| crystal | symmetry | system | functional | remark | G0W0 ionization potential of the most stable surface [eV] | surface EA (G0W0) [eV] |
|---|---|---|---|---|---|---|
| AsCdGaS (11-20) | R3m | - | band alignment in G0W0 (on r²SCAN's bands) | - | 6.14 | 4.49 |
| bismuth(III) azide (Bi(N3)3) | P-1 | (010)-oriented surface | band alignment in G0W0 (on r²SCAN's bands) | - | 8.27 | 4.32 |
| ErHOSe (001) | P21/m | - | band alignment in G0W0 (on r²SCAN's bands) | about 0.7 eV more on a face of like energy; 4f levels left out | 5.63 | 1.75 |